Computed values

Task: estimate the r²SCAN result for Ni3InGe2 in P6/mmm.
Answer: calculated band-gap energy 0.00 eV